Calculated properties

[r2SCAN] HfBi (space group Cmcm): energy above hull = 0.0 meV/atom, cohesive energy = 4.57 eV/atom, states at Fermi level = 0.49 per eV per atom, unenhanced Sommerfeld coefficient = 2.30 mJ/(mol K²), density = 13.06 g/cm³, formation energy with spin-orbit coupling = -0.225 eV/atom
[PBEsol+DMFT] rhombohedral Ni7Ag (space group R-3m, rhombohedral): electronic heat capacity coefficient γ = 186.72 mJ/(mol K²)
[r2SCAN] orthorhombic CuIrMg (space group Imma, orthorhombic): energy above hull = 43 meV/atom, cohesive energy = 4.47 eV/atom, states at Fermi level = 0.50 per eV per atom, unenhanced Sommerfeld coefficient = 3.54 mJ/(mol K²), density = 10.32 g/cm³, formation energy with spin-orbit coupling = -0.231 eV/atom
[PBEsol+DMFT] orthorhombic NiIrMo2 (space group Pmmm, orthorhombic): electronic heat capacity coefficient γ = 8.488 mJ/(mol K²)
[r2SCAN] monoclinic Ir5Ni3Fe2 (space group C2/m, monoclinic): energy above hull = 31 meV/atom, cohesive energy = 5.96 eV/atom, states at Fermi level = 0.74 per eV per atom, unenhanced Sommerfeld coefficient = 17.5 mJ/(mol K²), density = 16.21 g/cm³, formation energy with spin-orbit coupling = -0.079 eV/atom
[r2SCAN+rVV10] melt-quenched amorphous Al2O3–B2O3–ZrO2 (47.6 mol% Al2O3, 42.9 mol% B2O3, 9.5 mol% ZrO2) (remark: a learned potential made the glass): vibrational entropy at 300 K = 1.56 k_B per atom, zero-point energy = 108 meV/atom
[r2SCAN] orthorhombic Au2Pt2Sc5 (space group Cmce, orthorhombic): energy above hull = 39 meV/atom, cohesive energy = 5.25 eV/atom, states at Fermi level = 0.79 per eV per atom, unenhanced Sommerfeld coefficient = 16.65 mJ/(mol K²), density = 9.26 g/cm³, formation energy with spin-orbit coupling = -1.000 eV/atom
[r2SCAN] MgZr6Al (space group P4/mmm): energy above hull = 21 meV/atom, cohesive energy = 5.07 eV/atom, states at Fermi level = 0.86 per eV per atom, unenhanced Sommerfeld coefficient = 16.24 mJ/(mol K²), density = 5.72 g/cm³
[r2SCAN] monoclinic YTb2CeN4 (space group P2/m, monoclinic): energy above hull = 10 meV/atom, states at Fermi level = 0.45 per eV per atom, unenhanced Sommerfeld coefficient = 8.56 mJ/(mol K²), density = 8.23 g/cm³, net moment without the 4f moments of Tb = 0.53 μB per formula unit
[r2SCAN, harmonic] gamma-Ge3N4 (space group Fd-3m, cubic): ratio of the lowest phonon gap's upper edge to its lower (1 if there is no gap) by r2SCAN = 1.01, zero-point energy by r2SCAN = 86.2 meV per atom, vibrational entropy at 298 K by r2SCAN = 93.1 J/(mol K); vs observed: Ge3N4 (phase not stated): standard entropy 155 J/(mol K)
[r2SCAN] epsilon-Fe2C (space group P-31m, trigonal): energy above hull = 199 meV/atom, cohesive energy = 5.45 eV/atom, states at Fermi level = 0.57 per eV per atom, unenhanced Sommerfeld coefficient = 4.02 mJ/(mol K²), density = 7.20 g/cm³; vs observed: Fe2C (phase not stated): density 7.16 g/cm³ (X-ray density)
[PBEsol+DMFT] trigonal CoNb2 (space group P-3m1, trigonal): electronic heat capacity coefficient γ = 20.535 mJ/(mol K²)
[PBEsol+DMFT] cubic Al4ZrTi (space group F-43m, cubic): electronic heat capacity coefficient γ = 3.024 mJ/(mol K²)
[r2SCAN] orthorhombic AlTi2Si3 (space group Amm2, orthorhombic): energy above hull = 7 meV/atom, cohesive energy = 5.05 eV/atom, states at Fermi level = 0.33 per eV per atom, unenhanced Sommerfeld coefficient = 4.62 mJ/(mol K²), density = 3.94 g/cm³
[r2SCAN] tetragonal Pd9Mn7 (space group I4/mmm, tetragonal): vibrational entropy (50 K) = 45 J/(mol K), vibrational entropy (100 K) = 178 J/(mol K), vibrational entropy (200 K) = 397 J/(mol K), vibrational entropy (298 K) = 546 J/(mol K), vibrational entropy (600 K) = 816 J/(mol K), vibrational entropy (1000 K) = 1019 J/(mol K)
[r2SCAN] CaMg3Ga4 (space group P4/mmm): energy above hull = 102 meV/atom, cohesive energy = 2.55 eV/atom, states at Fermi level = 0.32 per eV per atom, unenhanced Sommerfeld coefficient = 6.08 mJ/(mol K²), density = 4.09 g/cm³
[r2SCAN] Ca2CuRh3O8 (space group Cm): isochoric heat capacity (50 K) = 34 J/(mol K), isochoric heat capacity (100 K) = 97 J/(mol K), isochoric heat capacity (200 K) = 207 J/(mol K), isochoric heat capacity (298 K) = 267 J/(mol K), isochoric heat capacity (600 K) = 325 J/(mol K), isochoric heat capacity (1000 K) = 340 J/(mol K)
[r2SCAN] tetragonal Rh4MnY2Ge3 (space group P-4m2, tetragonal): energy above hull = 29 meV/atom, cohesive energy = 5.37 eV/atom, states at Fermi level = 0.47 per eV per atom, unenhanced Sommerfeld coefficient = 11.1 mJ/(mol K²), density = 8.18 g/cm³
[r2SCAN+rVV10] melt-quenched amorphous Si59C41 (2.500 g/cm3) (remark: a learned potential made the glass): vibrational entropy at 300 K = 1.55 k_B per atom, zero-point energy = 88.9 meV/atom
[r2SCAN] Y5Co2Bi (space group I4/mcm): energy above hull = 55 meV/atom, cohesive energy = 4.35 eV/atom, states at Fermi level = 0.51 per eV per atom, unenhanced Sommerfeld coefficient = 9.68 mJ/(mol K²), density = 6.32 g/cm³, formation energy with spin-orbit coupling = -0.301 eV/atom
[r2SCAN] V5SiC2 (space group I4/mcm): energy above hull = 16 meV/atom, cohesive energy = 6.02 eV/atom, states at Fermi level = 0.39 per eV per atom, unenhanced Sommerfeld coefficient = 7.36 mJ/(mol K²), density = 6.01 g/cm³
[r2SCAN] tetragonal Al4Cr (space group I4/m, tetragonal): energy above hull = 58 meV/atom, cohesive energy = 3.67 eV/atom, states at Fermi level = 0.44 per eV per atom, unenhanced Sommerfeld coefficient = 5.15 mJ/(mol K²), density = 3.53 g/cm³
[PBEsol+DMFT] tetragonal Cu4Ni5Co (space group P4/mmm, tetragonal): electronic heat capacity coefficient γ = 89.19 mJ/(mol K²)
[r2SCAN] orthorhombic Zn5VTi6 (space group Cmmm, orthorhombic): energy above hull = 19 meV/atom, cohesive energy = 3.55 eV/atom, states at Fermi level = 0.49 per eV per atom, unenhanced Sommerfeld coefficient = 13.9 mJ/(mol K²), density = 5.96 g/cm³
[PBEsol+DMFT] 2H-VTe2 (space group P63/mmc): electronic heat capacity coefficient γ = 18.381 mJ/(mol K²)
[r2SCAN] monoclinic Au3CaGe2 (space group C2/m, monoclinic): energy above hull = 59 meV/atom, cohesive energy = 3.73 eV/atom, states at Fermi level = 0.32 per eV per atom, unenhanced Sommerfeld coefficient = 4.50 mJ/(mol K²), density = 10.99 g/cm³, formation energy with spin-orbit coupling = -0.381 eV/atom
[PBEsol+DMFT] MnAlB (space group C2/m): electronic heat capacity coefficient γ = 3.252 mJ/(mol K²)
[r2SCAN] tetragonal Zn6TiMg (space group P4/mmm, tetragonal): energy above hull = 71 meV/atom, cohesive energy = 2.01 eV/atom, states at Fermi level = 0.52 per eV per atom, unenhanced Sommerfeld coefficient = 9.84 mJ/(mol K²), density = 6.37 g/cm³
[r2SCAN] CrFe4Pd15 (space group P4/mmm): energy above hull = 10 meV/atom, cohesive energy = 4.33 eV/atom, states at Fermi level = 0.65 per eV per atom, unenhanced Sommerfeld coefficient = 30.6 mJ/(mol K²), density = 10.74 g/cm³
[r2SCAN] cubic In3RuBa (space group Pm-3m, cubic): energy above hull = 63 meV/atom, cohesive energy = 3.50 eV/atom, states at Fermi level = 0.55 per eV per atom, unenhanced Sommerfeld coefficient = 6.55 mJ/(mol K²), density = 6.94 g/cm³
[r2SCAN] triclinic Pt5Pd5V (space group P1, triclinic): energy above hull = 45 meV/atom, cohesive energy = 5.05 eV/atom, states at Fermi level = 1.02 per eV per atom, unenhanced Sommerfeld coefficient = 26.3 mJ/(mol K²), density = 15.8 g/cm³, formation energy with spin-orbit coupling = -0.181 eV/atom
[r2SCAN] orthorhombic Mn8LaP5 (space group Pmmn, orthorhombic): energy above hull = 55 meV/atom, cohesive energy = 4.01 eV/atom, states at Fermi level = 0.50 per eV per atom, unenhanced Sommerfeld coefficient = 16.7 mJ/(mol K²), density = 6.15 g/cm³